Calculations on FeAsS in P21/c with SevenNet-l3i5 (machine-learned potential) yield a conventional cell volume of 173.7 Å³ and a number of atoms in the cell of 12. Calculations on β-CdAu with r2SCAN yield a unit cell volume (Z = 1) of 37.66 Å³ and a volume per atom of 18.83 Å³. Calculations on wurtzite GaN in P63mc with PBEsol yield a unit-cell volume (Z = 2) of 47.35 Å³ and a volume per atom of 11.84 Å³. Calculations on CuNaH2S2 in C2 with PBE yield a unit cell volume (12 atoms) of 252.2 Å³. Calculations on CoMoSi in P-62m with PBE yield a conventional cell volume of 114.2 Å³, a number of atoms in the cell of 9 and a volume per atom of 12.69 Å³. With r2SCAN, we obtain for Ag3SbO4 in P-43n a volume of the unit cell (Z = 2) of 246.5 Å³. Calculations on AuMnF3 in P4mm with r2SCAN+U yield a cell volume (80 atoms) of 1216 Å³. With r2SCAN, we obtain for Be2PtRh in Fm-3m a volume of the unit cell of 173.6 Å³ and a number of formula units Z of 4. Calculations on IrBa3O5 in P4/mmm with r2SCAN yield a unit cell volume of 150.5 Å³ and a number of formula units Z of 1. Calculations on RbPbBr3 (rubidium tribromoplumbate) in Pnma with MACE-MPA-0 (machine-learned potential) yield a unit cell volume (20 atoms) of 772.0 Å³. Calculations on PrBr3 (praseodymium tribromide) in P6_3/m with r2SCAN+rVV10 yield a volume of the conventional unit cell of 242.4 Å³ and a number of atoms in the cell of 8. Calculations on Li3NbO4 (trilithium niobate) in I4/mmm with r2SCAN yield a unit cell volume of 142.5 Å³, a number of atoms in the cell of 16 and a volume per atom of 8.907 Å³. With r2SCAN, we obtain for Pt8Fe3CrMo4 in P4/mmm a volume of the conventional unit cell of 233.8 Å³ and a number of formula units Z of 1. Calculations on AgLa2Sr in P4mm with r2SCAN yield a unit cell volume of 140.7 Å³ and a number of atoms in the cell of 4. Calculations on MgGeAs2 (magnesium germanium diarsenide) in P3m1 with r2SCAN yield a unit cell volume of 100.7 Å³, a number of formula units Z of 1 and a volume per atom of 25.18 Å³. Calculations on W2VTiN2 in Imm2 with vdW-DF3-opt2 yield a unit cell volume of 137.6 Å³ and a number of formula units Z of 2. Calculations on AgV2Zr3 in P4/mmm with SevenNet-0 (machine-learned potential) yield a unit cell volume of 114.8 Å³ and a number of formula units Z of 1. Calculations on Ni4Yb5Ge10 in P4/mbm with r2SCAN yield a cell volume of 673.0 Å³, a number of formula units Z of 2 and a volume per atom of 17.71 Å³. With SG4, we obtain for MoWZrN2 in Cc a unit cell volume of 239.9 Å³, a number of formula units Z of 4 and a volume per atom of 12.00 Å³. With HSE06, we obtain for CuIrO4 in I4_1md a cell volume (Z = 4) of 241.0 Å³ and a volume per atom of 10.04 Å³. With r2SCAN, we obtain for ScAg3Hg2 in C2/m a unit cell volume (12 atoms) of 230.5 Å³ and a volume per atom of 19.21 Å³. With r2SCAN+rVV10, we obtain for Na2H4Te2O7 in P-1 a unit cell volume of 372.3 Å³ and a number of atoms in the cell of 30. Calculations on MgSnO2 in P4/nmm with MACE-MPA-0+D3(BJ) (machine-learned potential) yield a unit-cell volume of 107.8 Å³ and a number of formula units Z of 2. Calculations on InAuTeSe in R3m with PBEsol yield a unit cell volume (hexagonal axes) of 284.9 Å³, a number of atoms in the cell of 12 and a volume per atom of 23.74 Å³. With r2SCAN, we obtain for langasite-type HfGa5La3O14 a unit cell volume (23 atoms) of 307.7 Å³. Calculations on Pt3Pd2Co3 in P3m1 with EAM (force field) yield a unit-cell volume of 107.0 Å³ and a number of atoms in the cell of 8. With r2SCAN, we obtain for In5PdY3 in P-62m a volume of the conventional unit cell (Z = 1) of 216.1 Å³ and a volume per atom of 24.02 Å³. With optB88-vdW, we obtain for Sn3S2Se4 in P-3m1 a unit cell volume (Z = 1) of 231.1 Å³. Calculations on AlPtLi2 in F-43m with OFR2 yield a cell volume (16 atoms) of 217.0 Å³. With HSE12s, we obtain for RuW2Ta in Pm a conventional cell volume of 62.51 Å³ and a number of atoms in the cell of 4. Calculations on Sc2O2Se in P-3m1 with PBEsol yield a unit cell volume of 70.00 Å³ and a number of formula units Z of 1. Calculations on D019 Ti3In in P63/mmc with PET-OMat-S (machine-learned potential) yield a conventional cell volume (Z = 2) of 145.5 Å³ and a volume per atom of 18.18 Å³.